{"formula": "CaPtSi3", "sg": "I4mm", "xc": "r2SCAN", "elastic constant (C11) [GPa]": 160, "elastic constant (C12) [GPa]": 72.5, "elastic constant (C13) [GPa]": 89.2, "elastic constant (C33) [GPa]": 197, "elastic constant (C44) [GPa]": 59.3, "elastic constant (C66) [GPa]": 40.3}
{"formula": "orthorhombic Zr2IrZn", "sg": "Amm2, #38", "xc": "r2SCAN", "elastic constant (C11) [GPa]": 226, "elastic constant (C12) [GPa]": 151, "elastic constant (C13) [GPa]": 112, "elastic constant (C22) [GPa]": 177, "elastic constant (C23) [GPa]": 96.3, "elastic constant (C33) [GPa]": 248}
{"formula": "orthorhombic TiSn", "sg": "Pnma, #62", "xc": "r2SCAN", "elastic constant (C11) [GPa]": 126, "elastic constant (C12) [GPa]": 96.1, "elastic constant (C13) [GPa]": 75.6, "elastic constant (C22) [GPa]": 168, "elastic constant (C23) [GPa]": 69.3, "elastic constant (C33) [GPa]": 151}
{"formula": "monoclinic BaV2SiO8", "sg": "C2/m, #12", "xc": "r2SCAN", "elastic constant (C44) [GPa]": 45.8, "elastic constant (C55) [GPa]": 34.6, "elastic constant (C66) [GPa]": 45.0, "elastic constant (C15) [GPa]": -23.3, "elastic constant (C25) [GPa]": -9.3, "elastic constant (C35) [GPa]": -3.7}